Calculated properties

| formula | symmetry | theory | result |
|---|---|---|---|
| Na2Ge2O5 | C2/m | r2SCAN meta-GGA | unit cell volume (18 atoms) 234.2 Å³ |
| tetragonal Mg3SnSe4 | No. 121 | rMS-RPBEl | unit cell volume 479.2 Å³; number of formula units Z 2; volume per atom 29.95 Å³ |